Calculations on Ca7MgO48Pt24 (Cmmm, orthorhombic) with r²SCAN yield a unit cell volume (160 atoms) of 1886 Å³.

With r2SCAN+D3(BJ)-ATM, we obtain for lutetium disilicate (C2/m, monoclinic) a unit cell volume of 274.3 Å³, a number of atoms in the cell of 22 and a volume per atom of 12.47 Å³.

With PET-OMat-S (machine-learned potential), we obtain for Ge2Sc2STe4 (Cm) a unit cell volume (Z = 2) of 500.0 Å³.

With r2SCAN+rVV10, we obtain for lead niobate (C2/m, monoclinic) a unit cell volume of 263.9 Å³ and a number of formula units Z of 2.

Calculations on BeMnSe2 (I-42d, tetragonal) with GGA-PBEsol yield a unit cell volume of 316.3 Å³ and a number of formula units Z of 4.

Calculations on B2Se6SnTi (R-3, rhombohedral) with SOGGA yield a unit cell volume (hexagonal axes) of 670.5 Å³ and a number of atoms in the cell of 30.

With GGA-PBE, we obtain for Bi7PdPt3Sb (R3, rhombohedral) a unit cell volume (hexagonal axes, 36 atoms) of 941.7 Å³.

With OFR2, we obtain for IrPt2V3 (C2/m, monoclinic) a unit cell volume of 164.8 Å³ and a number of atoms in the cell of 12.

With r²SCAN, we obtain for La2MgPd2 (P4/mbm, tetragonal) a unit cell volume (10 atoms) of 250.5 Å³.

With r²SCAN, we obtain for Mo9Ta2Ti (Immm, orthorhombic) a unit cell volume of 382.5 Å³ and a number of formula units Z of 2.

With r2SCAN+SOC, we obtain for AgCuLa (P4/nmm, tetragonal) a unit cell volume (6 atoms) of 136.1 Å³.

With r2SCAN+rVV10, we obtain for CdGaSbTe (R3m) a unit cell volume (hexagonal axes, 12 atoms) of 376.0 Å³ and a volume per atom of 31.33 Å³.

With r²SCAN, we obtain for Gd2VO4(PO4) (I-4m2) a unit cell volume of 314.9 Å³, a number of atoms in the cell of 24 and a volume per atom of 13.12 Å³.

With GGA-PBE, we obtain for Al3NSb2 (P3m1, trigonal) a unit cell volume of 137.8 Å³ and a number of formula units Z of 1.

With r2SCAN+D3(BJ), we obtain for ClHLu (R-3m, rhombohedral) a unit cell volume (hexagonal axes, Z = 6) of 303.1 Å³.

Calculations on Hf2S3Te (P3m1, trigonal) with rVV10 yield a unit cell volume of 148.2 Å³ and a number of formula units Z of 1.

Calculations on Sc2ZrIr2 (P-3m1) with r²SCAN yield a unit cell volume of 99.50 Å³ and a number of atoms in the cell of 5.

With r2SCAN+rVV10, we obtain for AsBiGa2Sr (C2/m, monoclinic) a unit cell volume (20 atoms) of 549.4 Å³.

Calculations on PdRu6 (R-3m, rhombohedral) with PET-OMAD-S (machine-learned potential) yield a unit cell volume (hexagonal axes) of 284.2 Å³ and a number of atoms in the cell of 21.

With PET-OMat-S+D3(BJ) (machine-learned potential), we obtain for Mg4SeTe3 (P-43m, cubic) a unit cell volume of 248.6 Å³ and a number of atoms in the cell of 8.

Calculations on SrCuSF (P4/nmm) with HSE06 yield a unit cell volume of 136.6 Å³ and a number of formula units Z of 2.

Calculations on Mg2ScY (R-3m, rhombohedral) with r²SCAN yield a unit cell volume (hexagonal axes) of 317.4 Å³ and a number of formula units Z of 3.

With GGA-PBEsol, we obtain for B4Co6FeMn (Amm2, orthorhombic) a unit cell volume of 204.6 Å³ and a number of atoms in the cell of 24.

Calculations on IN3Na2 (P4/mbm, tetragonal) with GGA-PBEsol yield a unit cell volume of 223.7 Å³ and a number of formula units Z of 2.